First-principles data

Compound & Symmetry & Functional & Remark & Result \\
\hline
tetragonal CoGe$_3$La & I4mm, tetragonal & optB86b-vdW & - & unit cell volume (10 atoms) 185.4 Å³ \\
rhombohedral AlGa$_3$O$_8$Zn$_2$ & R$\bar{3}$m, rhombohedral & PBEsol & - & unit cell volume (hexagonal axes) 427.3 Å³; number of formula units Z 3 \\
YScZn2Ga2 & P-3m1 & PBEsol & - & conventional cell volume (6 atoms) 109.0 Å³ \\
monoclinic AlAs$_2$GaInSb & C2, monoclinic & r²SCAN & - & volume of the conventional unit cell 639.2 Å³; number of formula units Z 4 \\
trigonal CdGe$_2$I$_6$ & P$\bar{3}$m1, trigonal & r2SCAN+rVV10 & - & unit cell volume (9 atoms) 323.5 Å³ \\
orthorhombic OSeSi & I2$_1$2$_1$2$_1$, orthorhombic & PBEsol & - & unit cell volume (Z = 4) 244.7 Å³; volume per atom 20.39 Å³ \\
MgLaIrGe2 & I-4m2 & LDA & - & volume of the unit cell (10 atoms) 187.3 Å³ \\
hexagonal Nb$_2$Ni & P6$_3$/mmc, hexagonal & LDA & - & conventional cell volume (Z = 2) 88.63 Å³ \\
NbCoSi & F-43m & LDA & - & unit-cell volume 169.3 Å³; number of formula units Z 4 \\
tetragonal Ga$_2$SiTa & I4/mmm, tetragonal & r²SCAN & - & unit-cell volume (8 atoms) 122.6 Å³; volume per atom 15.32 Å³ \\
monoclinic Al$_4$MoTi$_3$ & C2, monoclinic & PBEsol & - & unit-cell volume (Z = 2) 248.9 Å³ \\
monoclinic Cu$_8$MgO$_{16}$Sr$_7$ & C2/m, monoclinic & r2SCAN+U & - & volume of the unit cell 820.5 Å³; number of formula units Z 2 \\
tetragonal SrFe$_2$As$_2$ (Sr-122) & I4/mmm, tetragonal & r2SCAN0 & - & conventional cell volume (Z = 2) 208.8 Å³ \\
orthorhombic Al$_2$Lu$_3$O$_2$Y$_3$ & Fmmm, orthorhombic & WC & - & cell volume (Z = 4) 790.2 Å³ \\
trigonal C$_6$GeSi$_5$ & P31m, trigonal & PBEsol & - & unit cell volume 128.7 Å³; number of formula units Z 1 \\
orthorhombic Ir$_2$MoSi$_2$Zr & Pmc2$_1$, orthorhombic & CHGNet 0.3.0 (machine-learned potential) & - & unit cell volume 183.6 Å³; number of atoms in the cell 12 \\
cubic Ba$_2$HfO$_6$Pd & Fm$\bar{3}$m, cubic & optB88-vdW & - & cell volume V 557.9 Å³; number of formula units Z 4 \\
rhombohedral GaO$_3$Y & R$\bar{3}$c, rhombohedral & PBE & - & volume of the conventional unit cell (hexagonal axes) 340.9 Å³; number of atoms in the cell 30 \\
tetragonal N$_5$Ti$_4$ & I4/m, tetragonal & PBEsol & - & unit cell volume 179.4 Å³; number of formula units Z 2 \\
rhombohedral As$_2$KTa & R$\bar{3}$m, rhombohedral & r²SCAN & - & unit cell volume (hexagonal axes) 283.3 Å³; number of formula units Z 3 \\
orthorhombic AgHfPdRh & Pmmm, orthorhombic & PBEsol & - & conventional cell volume (4 atoms) 62.91 Å³ \\
hexagonal Cu$_9$InSn$_2$ & P$\bar{6}$m2, hexagonal & PET-OMat-S (machine-learned potential) & - & volume of the unit cell 186.3 Å³; number of atoms in the cell 12; volume per atom 15.52 Å³ \\
ZnCd3Te4 & P1 & PBEsol & - & cell volume (16 atoms) 614.9 Å³ \\
orthorhombic HfSi (hafnium monosilicide) & Cmmm, orthorhombic & PET-OMat-S (machine-learned potential) & doubtful: it relaxed to a cell whose proportions differ from the given one's by over 8% & unit-cell volume 71.13 Å³; number of formula units Z 2 \\